Crystal	Space group	System	Theory	Remark	Electron thermal conductivity at 600 K from dynamical mean-field theory [W/m-K]
monoclinic MnNiSi2	#11	double counting: fixed, bands: r2scan, kelvin: 600	r2SCAN+DMFT at 600 K with a fixed double counting	with mostly assumed scattering	11.1